DFT results

amorphous Si3N4, As on N's site, mean over sites
functional: HSE06
remark: this method failed its lab check in oxides; a learned potential made the glass; only 2 of 6 sites gave a value
defect U_eff, charge state 0: 2.83 eV